Simulation summary

DFT (r2SCAN) run on V3GaC2 (vanadium gallium carbide) in P63/mmc finished: current spin polarisation (positive for majority spin) = 0.00 %, ħω_p (minimum over directions) = 1.97 eV, maximum plasma frequency over all directions = 4.13 eV, ρλ product = 13.5 10⁻¹⁶ Ω m², ρ0λ along the optimal transport axis = 10.4 10⁻¹⁶ Ω m², resistivity scaling figure of merit ρ0 × λ (worst axis) = 33.5 10⁻¹⁶ Ω m²
DFT (r2SCAN) run on Ti2CN in R-3m finished: current spin polarisation (positive for majority spin) = 0.00 %, ħω_p (minimum over directions) = 6.10 eV, maximum plasma frequency over all directions = 6.25 eV, ρλ product = 8.8 10⁻¹⁶ Ω m², ρ0λ along the optimal transport axis = 8.7 10⁻¹⁶ Ω m², resistivity scaling figure of merit ρ0 × λ (worst axis) = 8.9 10⁻¹⁶ Ω m²